Crystal	Symmetry	Theory	Result
Ba4CuAu3	Pmm2	r2SCAN meta-GGA	shear modulus 12.6 GPa; E-modulus 33.2 GPa; Poisson's ratio (μ) 0.31; density ρ 7.45 g/cm3; bulk modulus 28.6 GPa; universal anisotropic index 0.31
ordered Sr3As1.5P0.5	P2_1/c	r2SCAN+rVV10	shear modulus 12.7 GPa; E-modulus 34.2 GPa; Poisson's ratio (μ) 0.34; density ρ 3.79 g/cm3; bulk modulus 34.5 GPa; universal anisotropic index 2.4
LaMo2O6	P-31m	r2SCAN meta-GGA	shear modulus 36 GPa; E-modulus 99 GPa
BiSc8S4	I4/m	r2SCAN meta-GGA	shear modulus 31.3 GPa; E-modulus 83.3 GPa; Poisson's ratio (μ) 0.33; density ρ 4.27 g/cm3; bulk modulus 81.0 GPa; universal anisotropic index 1.7
ordered InAs0.25P0.75	I-42m	r2SCAN meta-GGA	shear modulus 33 GPa; E-modulus 85 GPa
V2Pd5Pt5	C2/m	r2SCAN meta-GGA	shear modulus 83.5 GPa; E-modulus 222 GPa; Poisson's ratio (μ) 0.33; density ρ 15.1 g/cm3; bulk modulus 215 GPa; universal anisotropic index 0.65
Ba6AuScAl2Ta2O18	Immm	r2SCAN meta-GGA	shear modulus 91 GPa; E-modulus 230 GPa
Ta6FeIn	Pm-3	r2SCAN meta-GGA	shear modulus 86.7 GPa; E-modulus 225 GPa; Poisson's ratio (μ) 0.30; density ρ 14.8 g/cm3; bulk modulus 185 GPa; universal anisotropic index 0.58
Zr5ZnSb2	I4/mcm	r2SCAN meta-GGA	shear modulus 59 GPa; E-modulus 152 GPa
Zr2Ni3CuAl2	P3m1	r2SCAN meta-GGA	shear modulus 75.2 GPa; E-modulus 194 GPa; Poisson's ratio (μ) 0.29; density ρ 6.73 g/cm3; bulk modulus 154 GPa; universal anisotropic index 0.07
pseudowollastonite-type BaGeO3	C2/c	r2SCAN meta-GGA	shear modulus 30 GPa; E-modulus 78 GPa
Mg2AgAu4Al	R-3m	r2SCAN meta-GGA	shear modulus 26.2 GPa; E-modulus 72.9 GPa; Poisson's ratio (μ) 0.39; density ρ 11.8 g/cm3; bulk modulus 110 GPa; universal anisotropic index 7.3